Calculated properties

- BiCuW2O8 (space group C2/c), substitutional Nb on the W site: r2SCAN RT width of the acceptor PL band 0.51 eV, Huang–Rhys parameter S of the defect center 13.0
- NiMnS2 (space group R-3m), double counting: following, kelvin: 600: PBEsol+DMFT at 600 K, paramagnetic DMFT spectral gap in the paramagnetic state 2.3 eV, max. long-lived local moment mz (DMFT, PM phase) 4.7 μB, largest DMFT instantaneous on-site magnetic moment (z component) 4.75 μB